r2SCAN meta-GGA run on YMgRh4 [F-43m] finished: energy above the hull (EAH) = 1 meV per atom, atomization energy per atom = 5.15 eV atom⁻¹, N(E_F) = 0.64 per eV per atom, Sommerfeld constant without mass enhancement = 9.12 mJ/(mol K²), D_calc = 8.67 g/cm³
r2SCAN meta-GGA run on Co5GaAl4 [P4/mmm] finished: entropy of lattice vibrations at 50 K = 6 J/(mol K), entropy of lattice vibrations at 100 K = 41 J/(mol K), entropy of lattice vibrations at 200 K = 139 J/(mol K), entropy of lattice vibrations at 298 K = 219 J/(mol K), entropy of lattice vibrations at 600 K = 381 J/(mol K), entropy of lattice vibrations at 1000 K = 505 J/(mol K)
PET-OMAD-S (machine-learned potential) run on TaMoW2 [Fm-3m] finished: softest optical mode frequency at q = 0 (negative if unstable) = 161.5 cm-1, average linear thermal expansion coefficient at 300 K = 5.141 ppm/K, average Grüneisen parameter at 300 K = 1.634, C_p at 300 K = 95.24 J/(mol K), S(298.15 K) = 130.88 J/(mol K)
r2SCAN meta-GGA run on Y3Mg3PdCu2 [P-62m] finished: energy above the hull (EAH) = 18 meV per atom, atomization energy per atom = 3.62 eV atom⁻¹, N(E_F) = 0.97 per eV per atom, Sommerfeld constant without mass enhancement = 20.70 mJ/(mol K²), D_calc = 4.91 g/cm³
r2SCAN meta-GGA run on Nb5Ni4P4 [I4/m] finished: energy above the hull (EAH) = 0.0 meV per atom, atomization energy per atom = 5.87 eV atom⁻¹, N(E_F) = 0.41 per eV per atom, Sommerfeld constant without mass enhancement = 12.7 mJ/(mol K²), D_calc = 7.90 g/cm³
r2SCAN+rVV10 run on C7H5Br2O2Re [P21/m] finished: constant-volume heat capacity at 50 K = 71 J/(mol K), constant-volume heat capacity at 100 K = 114 J/(mol K), constant-volume heat capacity at 200 K = 167 J/(mol K), constant-volume heat capacity at 298 K = 211 J/(mol K), constant-volume heat capacity at 600 K = 301 J/(mol K), constant-volume heat capacity at 1000 K = 354 J/(mol K)
PBEsol+DMFT run on CaFe2Al3 [P4/mmm], +3.38% shear strain between [110] and [001] finished: Sommerfeld coefficient = 64.56 mJ/(mol K²)
r2SCAN meta-GGA run on Hf8Co2Pt [C2/m] finished: energy above the hull (EAH) = 112 meV per atom, atomization energy per atom = 6.27 eV atom⁻¹, N(E_F) = 0.55 per eV per atom, Sommerfeld constant without mass enhancement = 14.4 mJ/(mol K²), D_calc = 13.55 g/cm³, heat of formation with spin-orbit effects included = -0.273 eV atom⁻¹